[r2SCAN] Ba2(CO3)F2 in Pbcn, at 300 K: lattice thermal conductivity = 1.3 W/(m K), k_L (no isotope scattering) = 1.3 W/(m K), lattice contribution to the thermal conductivity with 100 nm grains = 1.1 W/(m K), C_V = 1.97 MJ/(m³ K)
[r2SCAN+U] MnVO4 in Imma, at 600 K: lattice thermal conductivity (κ_l) along [100] = 8.8 W/(m K), lattice thermal conductivity along the b axis = 7.0 W/(m K), κ_ph ∥ c = 2.3 W/(m K)
[r2SCAN] RuP2O7 in P-1, at 300 K: lattice thermal conductivity (κ_l) along [100] = 10 W/(m K), lattice thermal conductivity along the b axis = 8.5 W/(m K), κ_ph ∥ c = 7.1 W/(m K)
[r2SCAN+rVV10] ordered Sn2Se0.5S2.5 in C2/m, at 300 K (remark: metallic, and in good metals electrons carry most of the heat; the lattice part leaves out scattering by electrons, so may be too high): lattice thermal conductivity (κ_l) along [100] = 1.0 W/(m K), lattice thermal conductivity along the b axis = 2.3 W/(m K), κ_ph ∥ c = 0.63 W/(m K)
[r2SCAN] Be3P2 in P4_2/nmc, at 600 K: lattice thermal conductivity (κ_l) along [100] = 8.5 W/(m K), lattice thermal conductivity along the b axis = 8.5 W/(m K), κ_ph ∥ c = 6.5 W/(m K)
[r2SCAN] KCr3S5 in C2/m, at 600 K: lattice thermal conductivity = 2.8 W/(m K), k_L (no isotope scattering) = 2.8 W/(m K), lattice contribution to the thermal conductivity with 100 nm grains = 2.3 W/(m K), lattice component of thermal diffusivity = 1.3 mm²/s, C_V = 2.09 MJ/(m³ K), heat-capacity-weighted anharmonic linewidth-to-frequency ratio in percent = 2.3
[r2SCAN] YSc3S6 in P21/m, at 600 K: lattice thermal conductivity = 1.8 W/(m K), k_L (no isotope scattering) = 1.8 W/(m K), lattice contribution to the thermal conductivity with 100 nm grains = 1.6 W/(m K), lattice component of thermal diffusivity = 0.89 mm²/s, C_V = 1.98 MJ/(m³ K), heat-capacity-weighted anharmonic linewidth-to-frequency ratio in percent = 3.7
[r2SCAN] Pd2Al in Pnma, at 300 K (remark: metallic, and in good metals electrons carry most of the heat; the lattice part leaves out scattering by electrons, so may be too high): lattice thermal conductivity (κ_l) along [100] = 3.2 W/(m K), lattice thermal conductivity along the b axis = 3.8 W/(m K), κ_ph ∥ c = 3.4 W/(m K)
[r2SCAN] ErMoO4F in P21/c, at 300 K: lattice thermal conductivity (κ_l) along [100] = 2.8 W/(m K), lattice thermal conductivity along the b axis = 2.4 W/(m K), κ_ph ∥ c = 3.0 W/(m K)
[r2SCAN+rVV10] SiS2 in P21/c, at 600 K: lattice thermal conductivity (κ_l) along [100] = 0.77 W/(m K), lattice thermal conductivity along the b axis = 2.3 W/(m K), κ_ph ∥ c = 3.8 W/(m K)
[r2SCAN+U] CrSbO5 in C2/c, at 300 K: lattice thermal conductivity (κ_l) along [100] = 9.0 W/(m K), lattice thermal conductivity along the b axis = 7.1 W/(m K), κ_ph ∥ c = 12 W/(m K)
[r2SCAN+rVV10] MgSiS3 in P21/m, at 300 K: lattice thermal conductivity (κ_l) along [100] = 4.5 W/(m K), lattice thermal conductivity along the b axis = 12 W/(m K), κ_ph ∥ c = 1.1 W/(m K)
[r2SCAN] Sr2CaAl2P4 in C2/m, at 600 K: lattice thermal conductivity (κ_l) along [100] = 1.6 W/(m K), lattice thermal conductivity along the b axis = 2.9 W/(m K), κ_ph ∥ c = 1.3 W/(m K)
[r2SCAN+U] NiFe2(PO4)3 in R-3c, at 600 K (remark: metallic, and in good metals electrons carry most of the heat; the lattice part leaves out scattering by electrons, so may be too high): lattice thermal conductivity = 1.5 W/(m K), k_L (no isotope scattering) = 1.5 W/(m K), lattice contribution to the thermal conductivity with 100 nm grains = 1.4 W/(m K), lattice component of thermal diffusivity = 0.49 mm²/s, C_V = 3.04 MJ/(m³ K), heat-capacity-weighted anharmonic linewidth-to-frequency ratio in percent = 7.4
[r2SCAN] Mg3InGaO6 in R3m, at 300 K: lattice thermal conductivity (κ_l) along [100] = 29 W/(m K), lattice thermal conductivity along the b axis = 29 W/(m K), κ_ph ∥ c = 11 W/(m K)
[r2SCAN] SrBiF7 in P2_1/m, at 300 K: lattice thermal conductivity = 0.82 W/(m K), k_L (no isotope scattering) = 0.82 W/(m K), lattice contribution to the thermal conductivity with 100 nm grains = 0.79 W/(m K), lattice component of thermal diffusivity = 0.32 mm²/s, C_V = 2.58 MJ/(m³ K), heat-capacity-weighted anharmonic linewidth-to-frequency ratio in percent = 6.5
[r2SCAN+rVV10] YAgTe2 in P-42_1m, at 300 K: lattice thermal conductivity (κ_l) along [100] = 1.1 W/(m K), lattice thermal conductivity along the b axis = 1.1 W/(m K), κ_ph ∥ c = 1.1 W/(m K)
[r2SCAN] KNa2AuO2 in Pnnm, at 300 K: lattice thermal conductivity = 2.3 W/(m K), k_L (no isotope scattering) = 2.3 W/(m K), lattice contribution to the thermal conductivity with 100 nm grains = 1.8 W/(m K), lattice component of thermal diffusivity = 1.1 mm²/s, C_V = 2.05 MJ/(m³ K), heat-capacity-weighted anharmonic linewidth-to-frequency ratio in percent = 3.3
[r2SCAN] half-Heusler TiNiSn, at 300 K: lattice thermal conductivity = 18 W/(m K), k_L (no isotope scattering) = 19 W/(m K), lattice contribution to the thermal conductivity with 100 nm grains = 8.9 W/(m K), lattice component of thermal diffusivity = 7.9 mm²/s, C_V = 2.23 MJ/(m³ K), heat-capacity-weighted anharmonic linewidth-to-frequency ratio in percent = 0.57; vs lab value: thermal conductivity 8 W/(m K) (half-Heusler, 298 K, total, approximate, steady state)
[r2SCAN+rVV10] Ba2SiS4 in Pnma, at 300 K: lattice thermal conductivity = 0.53 W/(m K), k_L (no isotope scattering) = 0.54 W/(m K), lattice contribution to the thermal conductivity with 100 nm grains = 0.48 W/(m K), lattice component of thermal diffusivity = 0.37 mm²/s, C_V = 1.43 MJ/(m³ K), heat-capacity-weighted anharmonic linewidth-to-frequency ratio in percent = 6.4
[r2SCAN] VSbO4 in I4_1md, at 600 K: lattice thermal conductivity = 13 W/(m K), k_L (no isotope scattering) = 13 W/(m K), lattice contribution to the thermal conductivity with 100 nm grains = 8.5 W/(m K), lattice component of thermal diffusivity = 3.8 mm²/s, C_V = 3.44 MJ/(m³ K), heat-capacity-weighted anharmonic linewidth-to-frequency ratio in percent = 1.7
[r2SCAN+rVV10] MgCdTeSe in R3m, at 300 K: lattice thermal conductivity (κ_l) along [100] = 7.0 W/(m K), lattice thermal conductivity along the b axis = 7.0 W/(m K), κ_ph ∥ c = 5.6 W/(m K)
[r2SCAN+U] CsVOF3 in Pbam, at 300 K: lattice thermal conductivity (κ_l) along [100] = 0.66 W/(m K), lattice thermal conductivity along the b axis = 0.54 W/(m K)
[r2SCAN+rVV10] BaZnCl4 in Pnna, at 300 K: lattice thermal conductivity = 0.61 W/(m K), k_L (no isotope scattering) = 0.62 W/(m K), lattice contribution to the thermal conductivity with 100 nm grains = 0.54 W/(m K), lattice component of thermal diffusivity = 0.43 mm²/s, C_V = 1.41 MJ/(m³ K), heat-capacity-weighted anharmonic linewidth-to-frequency ratio in percent = 5.7
[r2SCAN] In7GaO12 in C2/c, at 300 K: lattice thermal conductivity = 9.1 W/(m K), k_L (no isotope scattering) = 9.1 W/(m K), lattice contribution to the thermal conductivity with 100 nm grains = 5.1 W/(m K), lattice component of thermal diffusivity = 3.5 mm²/s, C_V = 2.59 MJ/(m³ K), heat-capacity-weighted anharmonic linewidth-to-frequency ratio in percent = 2.0
[r2SCAN] Na2PdCl4 in P4/ncc, at 300 K: lattice thermal conductivity (κ_l) along [100] = 1.1 W/(m K), lattice thermal conductivity along the b axis = 1.1 W/(m K), κ_ph ∥ c = 0.75 W/(m K)
[r2SCAN+U] NiRhF6 in R-3, at 600 K: lattice thermal conductivity (κ_l) along [100] = 4.3 W/(m K), lattice thermal conductivity along the b axis = 4.3 W/(m K), κ_ph ∥ c = 6.0 W/(m K)
[r2SCAN] HoScS3 in Pnma, at 600 K: lattice thermal conductivity = 1.1 W/(m K), k_L (no isotope scattering) = 1.1 W/(m K), lattice contribution to the thermal conductivity with 100 nm grains = 1.0 W/(m K), lattice component of thermal diffusivity = 0.57 mm²/s, C_V = 1.92 MJ/(m³ K), heat-capacity-weighted anharmonic linewidth-to-frequency ratio in percent = 6.3
[r2SCAN+rVV10] ZrSeS in P3m1, at 300 K: lattice thermal conductivity (κ_l) along [100] = 13 W/(m K), lattice thermal conductivity along the b axis = 13 W/(m K), κ_ph ∥ c = 3.1 W/(m K)
[r2SCAN+rVV10] Ba3InSe4Br in I4/mcm, at 300 K: lattice thermal conductivity = 0.52 W/(m K), k_L (no isotope scattering) = 0.53 W/(m K), lattice contribution to the thermal conductivity with 100 nm grains = 0.48 W/(m K), lattice component of thermal diffusivity = 0.40 mm²/s, C_V = 1.29 MJ/(m³ K), heat-capacity-weighted anharmonic linewidth-to-frequency ratio in percent = 6.2
[r2SCAN] Ag4MnGe2S7 in Cc, at 300 K: lattice thermal conductivity = 0.36 W/(m K), k_L (no isotope scattering) = 0.36 W/(m K), lattice contribution to the thermal conductivity with 100 nm grains = 0.32 W/(m K), lattice component of thermal diffusivity = 0.21 mm²/s, C_V = 1.72 MJ/(m³ K), heat-capacity-weighted anharmonic linewidth-to-frequency ratio in percent = 7.8
[r2SCAN+rVV10] GdOBr in P4/nmm, at 600 K: lattice thermal conductivity (κ_l) along [100] = 4.6 W/(m K), lattice thermal conductivity along the b axis = 4.6 W/(m K), κ_ph ∥ c = 0.62 W/(m K)